AlGeSiGaO<sub>x</sub> glass (Al:Ge:Si:Ga = 43:42:10:5); r²SCAN+rVV10 (remark: a learned potential made the glass); mass density ρ<sub>m</sub>: 3.59 g cm⁻³
CdHgZn2Se4 in Cm, +2% uniaxial strain along [100]; r2SCAN; min. optical phonon freq. at Γ (imag. as negative): 23.81 1/cm